Calculated properties

HSE06 predicts that Hf7O10F8 (Pc) has a volume of the unit cell of 643.0 Å³, a number of atoms in the cell of 50 and a volume per atom of 12.86 Å³.
LDA predicts that SrRu2P2 (strontium ruthenium phosphide) (I4/mmm, tetragonal) has a unit cell volume of 173.6 Å³ and a number of atoms in the cell of 10.
GFN1-xTB (tight binding) gives Ge (I4/mmm, tetragonal) a volume of the unit cell of 204.1 Å³ and a number of atoms in the cell of 8.
CHGNet 0.3.0 (machine-learned potential) predicts that WAs2 (C2/m) has a volume of the unit cell of 209.6 Å³, a number of formula units Z of 4 and a volume per atom of 17.46 Å³.
r2SCAN predicts that HfZr4S10 (hafnium zirconium sulfide) (R-3m, rhombohedral) has a conventional cell volume (hexagonal axes) of 882.6 Å³ and a number of atoms in the cell of 45.
MS0 predicts that TiV2Mn (Fm-3m) (remark: doubtful: a missing or small moment may come from starting with too little spin, or none) has a unit cell volume (Z = 4) of 208.3 Å³.
LDA predicts that the Ca-Ag-La compound CaAg2La (Fm-3m, cubic) has a unit cell volume of 388.5 Å³ and a number of formula units Z of 4.
r2SCAN predicts that Re6BeB2 (rhenium beryllium boride) (Pbcn, orthorhombic) has a volume of the unit cell of 419.8 Å³ and a number of formula units Z of 4.
EAM (force field) predicts that FePtNi2 (Imma) has a unit cell volume of 186.2 Å³ and a number of atoms in the cell of 16.
PBEsol predicts that the Ag-Sn compound AgSn (P3m1, trigonal) has a conventional cell volume (Z = 2) of 85.38 Å³.
r2SCAN+rVV10 predicts that TaMo3Se8 (tantalum molybdenum selenide) (Imm2, orthorhombic) has a cell volume V (Z = 2) of 505.0 Å³.
MACE-MPA-0 (machine-learned potential) gives K4Ca4AsP3 (I4mm, tetragonal) a unit cell volume of 752.7 Å³ and a number of atoms in the cell of 24.
r2SCAN+rVV10 gives Zr5ZnSb3 (zirconium zinc antimonide) (P63/mcm, hexagonal) a cell volume of 373.9 Å³ and a number of formula units Z of 2.
PET-OMAD-S (machine-learned potential) gives beta-pyrochlore CsOs2O6 a unit cell volume of 1041 Å³, a number of formula units Z of 8 and a volume per atom of 14.46 Å³.
HSE06 predicts that fluorite-type AuIn2 has a conventional cell volume of 285.4 Å³, a number of formula units Z of 4 and a volume per atom of 23.78 Å³.
r2SCAN+rVV10 predicts that Rb2NaSbSeS3 (Cm) has a unit-cell volume (16 atoms) of 464.3 Å³.